First-principles data

| compound | space group | system | functional | remark | result |
|---|---|---|---|---|---|
| K<sub>3</sub>Tl(SeO<sub>3</sub>)<sub>2</sub> | P-3 | - | r2SCAN shifted to the HSE06 gap | - | E<sub>onset</sub> (direct absorption, α = 1/μm) 4.58 eV; calculated onset–gap separation (E<sub>onset</sub> − E<sub>gap</sub>) 0.21 eV; E<sub>onset</sub> (direct absorption, α = 10/μm) 4.65 eV; direct absorption coefficient at 589 nm 0.00 per μm; maximum theoretical PV efficiency for a 0.5-micrometer-thick absorber (direct absorption only) 0.0 % |
| Si(001)/WSi<sub>2</sub>(110) heterointerface with In atoms occupying Si sites | - | 1.12×10¹⁴ per cm² | DFT (r2SCAN) | an idealized interface; this method failed its lab check | n-type Schottky barrier height 0.53 eV; valence-band Schottky barrier 0.25 eV |
| Cu<sub>2</sub>CdSiSe<sub>4</sub> | Pmn2<sub>1</sub> | neutral vacancy on the Se sublattice | hybrid DFT (HSE06) | - | net moment change per monovacancy (ΔM<sub>vac</sub>) 0.00 μB |
| Sr<sub>3</sub>Al<sub>2</sub>O<sub>6</sub> | I4/mmm | positive charge carriers (holes) | HSE06+SOC | - | highest power factor normalised by the relaxation time at 300 K 6.5 ×10¹⁰ W/(m K² s); highest power factor normalised by the relaxation time at 600 K 18 ×10¹⁰ W/(m K² s); highest power factor normalised by the relaxation time at 900 K 29 ×10¹⁰ W/(m K² s) |
| CuAu-I ordered InGaAs<sub>2</sub> | P-4m2 | Te-vacancy pair (Te<sub>As</sub>–V<sub>In</sub>), an ordered alloy | hybrid DFT (HSE06) | - | M<sub>tot</sub> (q = 0) 2 μB; M<sub>tot</sub> (q = -1) 1 μB; M<sub>tot</sub> (q = -2) 0 μB |
| ErNi2B2C | I4/mmm | - | DFT (r2SCAN) | - | E<sub>form</sub> -0.6 eV/atom |
| Mg<sub>3</sub>HgTe<sub>4</sub> | P-43m | - | r2SCAN's bands fitted to HSE06's (with spin-orbit coupling) | - | SOC-included HSE06 gap of the input bands 1.70 eV |
| CuHg<sub>2</sub>AlSe<sub>4</sub> | I-4 | positive charge carriers (holes) | HSE06+SOC | - | thermoelectric power (TEP) at 300 K with doping of 1e+18 per cubic centimetre 511 μV/K; thermoelectric power (TEP) at 300 K with doping of 1e+19 per cubic centimetre 316 μV/K; thermoelectric power (TEP) at 300 K with doping of 1e+20 per cubic centimetre 148 μV/K; thermoelectric power (TEP) at 300 K with doping of 1e+21 per cubic centimetre 59 μV/K |
| Sr<sub>2</sub>C<sub>13</sub>O<sub>2</sub> | P321 | - | optB88-vdW | - | E<sub>form</sub> -0.6 eV/atom |
| Ti2BiAs | R-3m | - | DFT-PBEsol | - | B<sub>0</sub> 101 GPa |
| Hf<sub>5</sub>W<sub>4</sub> | I4/mmm | - | PET-OMAD-S (machine-learned potential) | - | c<sub>44</sub> 47.40 GPa; Hill-averaged Poisson ratio 0.348; polycrystalline longitudinal sound velocity 3.542 km s⁻¹; polycrystalline shear wave velocity 1.712 km s⁻¹; elastic Debye temperature θ<sub>D</sub> 216.2 K |
| Sc4NiRu2Sn | R-3m | - | DFT (r2SCAN) | - | abs(C<sub>Q</sub>) for Ru 7.21 MHz; max. NQR freq. (Ru) 2.16 MHz; V<sub>zz</sub> at the Sn nucleus -0.09 ×10²¹ V/m²; EFG asymmetry (Sn) 0.00 |
| MnIn | P4/mmm | - | r2SCAN+rVV10 | - | DOS within ~0.4 eV of E<sub>F</sub> 0.596 states/eV per atom; spin polarization ratio near the Fermi energy -44.06 %; largest local magnetic moment (spin contribution) 3.906 μB |
| NiMnTe<sub>6</sub> | R-3 | - | DFT (r2SCAN) | - | Fermi-level density of states g(E<sub>F</sub>) in the presence of SOC 0.58 per eV per atom |
| Sr2Ga3 | Fdd2 | (100) surface, 10.4 Å film | DFT (r2SCAN) | - | DOS within ~0.2 eV of E<sub>F</sub> 0.405 states/eV per atom |
| HfIrPdGa | I-4m2 | - | DFT (r2SCAN) | - | reflectivity for light of wavelength 450 nm 54 %; reflectivity for light of wavelength 550 nm 53 %; reflectivity for light of wavelength 633 nm 54 %; reflectivity for light of wavelength 650 nm 54 % |